[r²SCAN] Ag2InAsS4 in P1: stiffness matrix element C44 = 18.9 GPa, stiffness matrix element C55 = 14.9 GPa, stiffness matrix element C66 = 14.5 GPa, stiffness matrix element C14 = -1.8 GPa, stiffness matrix element C15 = -0.3 GPa, stiffness matrix element C16 = 3.2 GPa